Simulation summary

DFT-r2SCAN gives monoclinic VRh2Pt6 (space group C2/m) a Rh–Pt nearest-neighbor distance of 2.67 Å, a V–Pt nearest-neighbor distance of 2.67 Å, a V–Rh nearest-neighbor distance of 2.67 Å and a Pt–Pt nearest-neighbor distance of 2.69 Å.
r2SCAN+rVV10 predicts that rhombohedral ordered Sn0.5Ge0.5Te (space group R-3m) (remark: has imaginary modes; without LO-TO splitting) has a top zone-centre optical mode of 144 cm^-1.
HSE06 with spin–orbit coupling gives electrons in PbZrO3 (space group Pnma) a thermopower at 600 K for a doping level of 1e+18 cm⁻³ of -496 μV K⁻¹, a thermopower at 600 K for a doping level of 1e+19 cm⁻³ of -302 μV K⁻¹, a thermopower at 600 K for a doping level of 1e+20 cm⁻³ of -148 μV K⁻¹ and a thermopower at 600 K for a doping level of 1e+21 cm⁻³ of -70 μV K⁻¹.
DFT-r2SCAN gives Ba2ZnAl4Ge3 (space group P-4m2) an ε″ (interband, 0.5 eV) of 36, an ε″ (interband, 0.75 eV) of 35, an ε″ (interband, 1 eV) of 30, an ε″ (interband, 1.25 eV) of 29, an ε″ (interband, 1.5 eV) of 24 and an ε″ (interband, 2 eV) of 22.
DFT-HSE06 predicts that a (11-3) slab of monoclinic ordered ZnTe0.5S0.5 (space group Cm) (Zn2TeS-terminated, with Zn2TeS beneath, from the bulk band edges) has an E_vac − E_VBM of 5.73 eV.
optB88-vdW predicts that tetragonal LuScTe (space group P4/nmm) has a V/N of 24.2 Å³ per atom.
HISS predicts that orthorhombic TaW3 (space group Immm) ((001) in-plane biaxial strain of +2%) has a V/N of 16.5 Å³ per atom.
r2SCAN with HSE06 band edges gives a Cl-on-O substitution (Cl_O) in hexagonal Sr4Nb2O9 (space group P6_3/m) (most favourable growth environment for this defect, position 12i, (x, y, z) = (0.08, 0.35, 0.6)) a formation energy in the +1 charge state with the Fermi level at the valence band maximum of -2.29 eV, a formation energy in the 0 charge state with the Fermi level at the valence band maximum of 1.62 eV and a formation energy in the -1 charge state with the Fermi level at the valence band maximum of 5.92 eV.
DFT-HSE06 predicts that rhombohedral SrUCl6 (space group R-3) has a calculated bandgap of 3.30 eV.
DFT-r2SCAN gives orthorhombic V2P (space group Pnnm) a net spin moment of 0.00 μB/atom.
DFT-r2SCAN predicts that Ti6C4Bi (space group Cmcm) has a formation energy per atom of -0.78 eV atom⁻¹.
DFT-r2SCAN gives Nb7Ir6 (space group R-3m) a number of 4d electrons per niobium atom in filled states of 4.2, a band center ε_4d − EF of occupied Nb states of -2.48 eV, a number of 5d electrons per iridium atom in filled states of 7.8 and a band center ε_5d − EF of occupied Ir states of -3.63 eV.